According to PET-OMat-S (machine-learned potential), monoclinic CaLi$_{2}$SiSTe$_{3}$ in Cm has a volume of the unit cell (Z = 2) of 434.2 Å³.